Q: What does MACE-MPA-0 (machine-learned potential) give for silica (I4$_1$/amd, No. 141)?
A: The cell volume is 107.2 Å³, the number of formula units Z is 4 and the volume per atom is 8.937 Å³.

Q: What does r2SCAN meta-GGA give for HfVN$_2$ (hafnium vanadium nitride) (P-6m2, No. 187)?
A: The unit cell volume is 40.33 Å³ and the number of formula units Z is 1.

Task: estimate the r2SCAN meta-GGA result for Zr$_4$Te$_3$Se (I4mm, No. 107).
Answer: volume of the unit cell (16 atoms) 407.3 Å³ and volume per atom 25.46 Å³

Task: estimate the r2SCAN meta-GGA result for Ir7Sn (Fm-3m).
Answer: unit cell volume (32 atoms) 475.4 Å³

Q: What does DFT (PBEsol) give for epsilon-zirconium dihydride (I4/mmm, No. 139)?
A: The conventional cell volume is 53.56 Å³, the number of formula units Z is 2 and the volume per atom is 8.927 Å³.

Task: estimate the PET-OMat-S (machine-learned potential) result for Ga$_3$NPSb (P3m1, No. 156).
Answer: cell volume V 121.6 Å³ and number of atoms in the cell 6

Q: What does AM05 give for intermetallic AgAuNiSn (P3m1, No. 156)?
A: The unit cell volume (Z = 1) is 67.76 Å³.

Q: What does PET-MAD-S 1.6 (machine-learned potential) give for WMoGeSi3 (Pm)?
A: The cell volume (12 atoms) is 164.7 Å³.